Calculated properties

According to DFT (r2SCAN), yttrium titanium oxysulfide in I4/mmm, tetragonal (T = 600 K) has a grain-interior phonon thermal conductivity parallel to a at 100 nm grain size of 4.0 W/m-K, a grain-interior phonon thermal conductivity parallel to b at 100 nm grain size of 4.0 W/m-K and a single-grain lattice thermal conductivity κ_l (c axis, 100 nm grain) of 1.5 W/m-K.